compound & space group & functional & result \\
\hline
Nb7W & No. 139 & HSEsol & unit cell volume (16 atoms) 274.2 Å³ \\
Pd13Si2 & P-1 & r2SCAN & unit cell volume 220.7 Å³; number of formula units Z 1 \\
PuOI & P4/nmm & r²SCAN+rVV10 & unit cell volume (Z = 2) 148.6 Å³ \\
GeTa2O7 & No. 14 & r²SCAN+rVV10 & unit cell volume 440.8 Å³; number of formula units Z 4 \\